{"compound": "InP", "system": "point defect In_P, at the allowed chemical potentials that minimize its formation energy", "method": "r2SCAN+rVV10 with HSE06 band edges", "formation energy with Fermi level at valence band top (charge +2) [eV]": 1.35, "formation energy with Fermi level at valence band top (charge +1) [eV]": 1.62, "formation energy with Fermi level at valence band top (charge 0) [eV]": 2.26, "formation energy with Fermi level at valence band top (charge -1) [eV]": 3.25, "formation energy with Fermi level at valence band top (charge -2) [eV]": 4.74}
{"compound": "C15H12Br2N2O3", "space_group": "Cc", "system": "point defect Vac_H, 4a position, fractional coordinates 0.25, 0.03, 0.76, equilibrated with the crystal's decomposition phases", "method": "r2SCAN+rVV10 with HSE06 band edges", "remark": "further charges may be stable", "formation energy with Fermi level at valence band top (charge +1) [eV]": 2.08, "formation energy with Fermi level at valence band top (charge 0) [eV]": 1.43, "formation energy with Fermi level at valence band top (charge -1) [eV]": 3.04}
{"compound": "Y6WO12", "space_group": "R-3", "system": "Zr on Y's site, in the growth that favours it most", "method": "r2SCAN with HSE06 band edges", "remark": "further charges may be stable", "formation energy with Fermi level at valence band top (charge +1) [eV]": -3.15, "formation energy with Fermi level at valence band top (charge 0) [eV]": 0.23}
{"compound": "Sr2AlNbO6", "space_group": "Fm-3m", "system": "Sm on Sr's site, in the growth that favours it most", "method": "r2SCAN with HSE06 band edges", "remark": "further charges may be stable", "formation energy with Fermi level at valence band top (charge +1) [eV]": -3.01}